DFT results

According to r2SCAN+D3, hauerite (MnS2) (remark: D3 may have made this false; in its own antiferromagnetic order) has a net magnetic moment of 0.00 μB/formula unit. At the vdW-DF2 level, Ni1 Pd5 (#155) shows a magnetic moment of 2.51 μB/formula unit. According to r2SCAN+rVV10, Cu2 Hg1 Sn1 Te4 (#63) has a net magnetisation per formula unit of 0.00 Bohr magnetons. At the DFT (r2SCAN) level, Ba3BN3 (Cmcm) shows a net moment of 0.00 μB/formula unit.